## pyrochlore Ca2Sb2O7, at 300 K
DFT (r2SCAN) results
phonon frequency at which cumulative κ_lat reaches 50% of the total: 80 cm^-1
phonon frequency at which cumulative κ_lat reaches 90% of the total: 217 cm^-1

## Sc2Sb, (101) film, about 7 Å thick, with Cu for the outermost Sc
WC results
calculated VBM–CBM gap: 0.00 eV

## VCo2Ga [P4/mmm, no. 123], P4/mmm order with 33% unlike pairs
PET-OMat-S (machine-learned potential) results
energy difference ΔE with respect to the Fm-3m ordered configuration: 73.62 meV/atom

## ZnReF6 [R-3, no. 148], Zn-site Al, 1 in 4
DD-RSH-CAM results
calculated maximum bandgap in the neighbourhood of the Fermi energy: 4.618 eV
calculated E_LUMO − E_HOMO: 0.193 eV
M_tot per cell: 11 μB
highest spin magnetic moment among all atomic sites: 1.915 μB

## Ca2Mg2PuN4 [C2/m, no. 12]
r2SCAN shifted to the HSE06 gap results
refractive index in the long-wavelength limit: 2.56
electronic dielectric constant: 6.53
real part of the complex refractive index at 589 nm: 2.77
long-wavelength birefringence: 0.404
birefringence Δn at 589 nm: 0.533
direct absorption onset at α = 1 μm⁻¹: 1.63 eV

## MoBr4 [C2/m, no. 12], +1.6% uniaxial strain along [001], other dimensions held
r2SCAN+rVV10 results
magnetic moment: 0.20 μB per atom

## Cs2PaOI5 [I4mm, no. 107]
r2SCAN+rVV10 results
n-type DOS effective mass: 26 m_e
300 K effective density of conduction-band states N_C: 3.2e+21 per cm³
spacing of the two lowest CBs: 0.07 eV
effective mass (holes): 1.1 m_e
hole density-of-states effective mass: 3.1 m_e
effective valence band density of states (300 K): 1.4e+20 per cm³

## Mg4Zn [I4/m, no. 87]
DFT (r2SCAN) results
color coordinate L*: 96
CIELAB a*: 0.00
CIE b*: 0.00
colour coordinate C* (CIELAB): 0.00